According to r²SCAN+rVV10, Nb2Pb2Te (P4/nmm, no. 129) has a conventional cell volume (10 atoms) of 252.9 Å³.
At the r²SCAN+SOC level, RbIn2ClBr2 (I4/mmm, no. 139) shows a cell volume (Z = 2) of 437.0 Å³.
According to MACE-MPA-0 (machine-learned potential), Cs2K2Na4Te3Se (Pm) has a unit cell volume of 443.8 Å³ and a number of formula units Z of 1.
According to r2SCAN, Sr2RuO5 (P4/nmm, no. 129) has a cell volume (Z = 2) of 237.1 Å³.
According to r²SCAN0, Ba7PdAl16O32 (P1, no. 1) has a conventional cell volume of 815.4 Å³, a number of atoms in the cell of 56 and a volume per atom of 14.56 Å³.
According to r2SCAN, KCuTe2 (P4/nmm, no. 129) has a unit cell volume (8 atoms) of 236.8 Å³.
At the LDA level, C15 ZrV2 shows a conventional cell volume (Z = 8) of 370.9 Å³.
According to r²SCAN+rVV10, Bi2SbTe5 (R3m, no. 160) has a unit cell volume (hexagonal axes) of 4103 Å³ and a number of atoms in the cell of 120.
At the r²SCAN+rVV10 level, Y2Se3 (yttrium(III) selenide) (Pnma, no. 62) shows a cell volume V (20 atoms) of 487.8 Å³.
At the PBE level, MgZrO3 (magnesium zirconate) (I4/mcm, no. 140) shows a conventional cell volume (Z = 4) of 253.4 Å³ and a volume per atom of 12.67 Å³.
According to r2SCAN, Cs2HfBr6 (cesium hafnium bromide) (P-3m1, no. 164) has a volume of the conventional unit cell of 326.6 Å³ and a number of atoms in the cell of 9.
At the r2SCAN level, LiSnTe2 (R-3m, no. 166) shows a conventional cell volume (hexagonal axes) of 333.0 Å³ and a number of formula units Z of 3.
At the r2SCAN level, Hf3BC3 (P4/mmm, no. 123) shows a volume of the unit cell of 83.12 Å³ and a number of formula units Z of 1.
At the revPBE level, NaMgAs (P4/nmm, no. 129) shows a unit cell volume of 144.7 Å³ and a number of formula units Z of 2.
At the PET-MAD-S 1.6+D3(BJ) (machine-learned potential) level, Rb3TeF (Pm-3m, no. 221) shows a volume of the conventional unit cell (5 atoms) of 163.0 Å³.
At the GFN1-xTB (tight binding) level, Sn2Ge4SiC (Fmm2, no. 42) shows a cell volume V of 704.7 Å³ and a number of atoms in the cell of 32.